Ca2IrO4 (space group P-62m) was studied in DFT (r2SCAN), where its fractional change in magnetic moment per fractional change in volume equals 0.19 and its K equals 141 GPa.